First-principles data

At the DFT-LDA level, sulfur-site phosphorus (site 1 of 2) in HgZn₅S₄Te₂ (R3, rhombohedral) (1 out of 8) (remark: doubtful: it includes the strain energy of another functional's geometry) shows a substitution energy of 1.93 eV.
According to r2SCAN+U, Ba3VO5 (P4/ncc) has an elastic constant (C11) of 85.7 GPa, an elastic constant (C12) of 44.8 GPa, an elastic constant (C13) of 53.9 GPa, an elastic constant (C33) of 132 GPa, an elastic constant (C44) of 47.2 GPa and an elastic constant (C66) of 23.9 GPa.
According to DFT-LDA, Cd₄As₃P₅ (P2, monoclinic) has an electron effective mass of 0.26 m_e.
At the r2SCAN+rVV10 level, Rb₅AsSe₄Cl₂ (Amm2, orthorhombic) shows an electrons per atom (filled shells, Rb 4p) of 6.0, a band centre from the valence band top (filled shells, Rb 4p) of -10.62 eV, an electrons per atom (filled shells, As 4s) of 1.5, a band centre from the valence band top (filled shells, As 4s) of -12.20 eV, an electrons per atom (filled shells, As 4p) of 2.8 and an electrons per atom (filled shells, Se 4p) of 4.8.
According to HSE, Cs₂Rb₃KH₆ (C2/m, monoclinic) has a theoretical least direct gap of 3.61 eV and a theoretical band gap with spin-orbit coupling of 3.59 eV.
At the r2SCAN+rVV10 level, BiN₂F₅ (Immm, orthorhombic) shows an electron density of states mass of 1.7 m_e, an effective density of conduction states at 300 K of 5.5e+19 per cm³, a hole mass of 10 m_e, a hole density of states mass of 27 m_e, an effective density of valence states at 300 K of 3.4e+21 per cm³ and a distance to the next valence band of 0.00 eV.
According to HSE, Co₃RhSb₄ (P2/m, monoclinic) has a theoretical band gap of 0.00 eV.
According to HSE, BeHg₃S₄ (P4̄3m, cubic) (P = 0.5 GPa) has a lattice constant a of 5.632 Å, a density of 6.871 g/cm³, a mean distance to the nearest neighbour of 2.294 Å, a shortest distance from Be to its first shell of neighbours of 2.138 Å, a longest distance from Be to its first shell of neighbours of 2.138 Å and a change in volume of -0.732 %.
According to HSE, Na2NbVS4 (P-6m2) has a theoretical smallest direct gap of 0.512 eV.
At the r²SCAN level, Cr₃Ni₁₂Zn (P4/mmm, tetragonal) shows a plasma frequency of 2.88 eV, a rms Fermi velocity of 1.93 ×10⁵ m/s, a resistivity times mean free path of 14.7 ×10⁻¹⁶ Ω m², a lowest plasma frequency of 1.69 eV, a highest plasma frequency of 3.31 eV and a resistivity times mean free path along best axis of 11.0 ×10⁻¹⁶ Ω m².
According to r²SCAN, Ca6Au5P (Immm) has a field gradient Vzz (P) of -0.43 ×10²¹ V/m² and a field gradient's asymmetry (P) of 0.52.
At the r²SCAN level, SrCuAgPbSSe₃ (P1, triclinic) shows a formation energy of -0.73 eV/atom.
According to r²SCAN, CaZnSi₂N₄ (I4̄, tetragonal) has a theoretical least direct gap of 3.55 eV.
At the rev-vdW-DF2 level, Zn₂In₂S₂Se₃ (P3̄m1, trigonal) shows a theoretical smallest direct gap of 0.240 eV.
According to r²SCAN, Nb₂WRe₅N₁₂ (Cm, monoclinic) has a formation energy of -0.28 eV/atom.
According to PET-OMAD-S (machine-learned potential), chalcopyrite silver indium selenide has a lowest optical phonon at the zone centre (negative if imaginary) of 23.46 cm⁻¹.